Compound  Space group  Theory  Remark  Magnetization M [Bohr magnetons per atom]
cubic Ni27AlSi26  Pm-3m, #221  DFT-r2SCAN  -  0.00
LaFe9Al4  I4/mcm  DFT-r2SCAN  -  1.47
tetragonal Cs2ReBr5F  I4mm, #107  r2SCAN+rVV10  -  0.00
monoclinic Sr6ZnIr2O12  C2/m, #12  DFT-r2SCAN  -  0.00
orthorhombic PmHg2Te  Cmcm, #63  r2SCAN+rVV10  4f moments left out  0.00
monoclinic Sr8Mn2FeN8  C2/m, #12  DFT-r2SCAN  -  0.00
cubic AgScS2  Fd-3m, #227  r2SCAN+rVV10  -  0.00
orthorhombic MnThSe3  Cmcm, #63  DFT-r2SCAN  -  0.00
Fe3Pt3Sb2As  P-6  DFT-PBEsol  -  0.89
Co9AgCu2  P-1  DFT-HSE06  -  1.50
hexagonal ScMnSn  P-62m, #189  DFT-r2SCAN  -  0.00
orthorhombic Cu3AlO6  Pmma, #51  r2SCAN+U  the magnetic order is undecided  0.15